tetragonal RbCs4Cl3Br2 in P4/mmm, No. 123 by PET-MAD-S 1.6+D3(BJ) (machine-learned potential) -> unit-cell volume 353.8 Å³, number of formula units Z 1
tetragonal RbCuGe2 in P42/mmc, No. 131 by r²SCAN (remark: doubtful: two programs disagree under PBEsol) -> unit-cell volume (8 atoms) 338.9 Å³
triclinic C16H11Cl7CoN3 in P-1, No. 2 by r²SCAN+rVV10 -> unit-cell volume (Z = 2) 943.9 Å³
tetragonal Ca3ScCu3Au in I4/mmm, No. 139 by GGA-PBEsol -> unit-cell volume (Z = 4) 658.5 Å³
tetragonal TiMnIrRu in P42/mmc, No. 131 by r²SCAN -> unit-cell volume (Z = 2) 113.1 Å³
tetragonal Cs2Sr2AsSb in P4mm, No. 99 by r²SCAN -> unit-cell volume 269.6 Å³, number of formula units Z 1, volume per atom 44.94 Å³
L12 Ni3Fe in Pm-3m, No. 221 by revTPSS -> unit-cell volume 42.42 Å³, number of atoms in the cell 4
orthorhombic CdGa2As2 in Cmmm, No. 65 by PBE+D3(BJ) -> unit-cell volume 204.7 Å³, number of formula units Z 2